Simulation summary

Calculations on quadruple perovskite Fe₄Cu₃CaO₁₂ (Im3̄) (double counting: fixed, kelvin: 600) with PBEsol+DMFT at 600 K with a fixed double counting yield a magnetic ions' share of the states at the poorer edge of the gap by DMFT, taken as 0 if there is no gap or a wide band sets it of 0.0 %.
Calculations on the (100) surface of CuAl6 (C2/m) (4.4 Å film) with DFT (PBE) yield a work function of 4.32 eV.
Calculations on K2Ca2Fe4O9 (P4/mmm) with DFT (r2SCAN) yield a volume of 12.7 Å³/atom.
With DFT (r2SCAN), we obtain for BiPtCa (F4̄3m) a plasma energy in r2SCAN of 4.50 eV, a resistivity at 300 K of a square wire 8 nm wide in r2SCAN of 51.9 μΩ cm, a phonon-limited resistivity at 77 K by Ziman's formula in r2SCAN of 7.71 μΩ cm, a rise of the phonon-limited resistivity with temperature at 300 K in r2SCAN of 0.34 % per K, a Drude lifetime of the electrons at 300 K in r2SCAN of 6.9 fs and a ratio of the highest to the lowest resistivity by direction in r2SCAN of 1.
Calculations on Sn₃Zr₃N₈ (R3) with MACE-MPA-0 (machine-learned potential) yield a shear modulus (Hill average) of 23.89 GPa, a Young's modulus (Hill average) of 66.14 GPa, an elastic constant C11 of 138.0 GPa, an elastic constant C12 of 79.66 GPa, an elastic constant C13 of 69.48 GPa and an elastic constant C33 of 145.7 GPa.
Calculations on MgBeC (P4/nmm) with r2SCAN+rVV10 yield a density of 2.78 g/cm³, an energy above competing phases of 176 meV/atom and a cohesive energy of 4.44 eV/atom.
With DFT-LDA, we obtain for GaScPAs (R3m) a formation energy of -0.56 eV/atom.
Calculations on TiNbTaAl5 (P4/mmm) with DFT (PBEsol) yield a shear modulus (Hill average) of 75.36 GPa, a Young's modulus (Hill average) of 189.9 GPa, an elastic constant C11 of 194.8 GPa, an elastic constant C12 of 145.9 GPa, an elastic constant C13 of 69.06 GPa and an elastic constant C33 of 232.8 GPa.
With DFT (r2SCAN), we obtain for Fe₂KO₄ (R3̄) a volume of 14.8 Å³/atom.
Calculations on a 2D sheet of Sn₃MgO₄ (Pmm2) (number of layers: 2) with PBE+D3(BJ) yield a cleavage energy of 0.49 J/m2.
With DFT (r2SCAN), we obtain for TaCuK₂O₄ (P4/mmm) a volume of 15.1 Å³/atom.
Calculations on VMn₂SbO₆ (R3) with DFT (r2SCAN) yield a volume of 11.4 Å³/atom.
With r2SCAN, averaged at 300 K, we obtain for SrMgSnS4 (I-4) a mean hole mass of 1.24 mₑ.
With DFT (PBEsol), we obtain for platinum (Pt) (at 1.5 gigapascals) an electron-phonon coupling constant λ of 0.537 and an electrons' mean free path at 300 K of 5.956 nm. Experiment gives Pt (Fm-3m) at ambient pressure an electron–phonon coupling constant of 0.6 (empirical, from tunnelling, Tc and specific heat).
With DFT (r2SCAN), we obtain for Na₂N₃Cl (R3̄m) a density of 1.98 g/cm³, an energy above competing phases of 11 meV/atom and a cohesive energy of 3.74 eV/atom.
Calculations on PbNi₄Ac (Cmmm) with DFT (r2SCAN) yield a density of 10.86 g/cm³, an energy above competing phases of 142 meV/atom, a cohesive energy of 4.27 eV/atom and a states at Fermi level of 0.83 per eV per atom.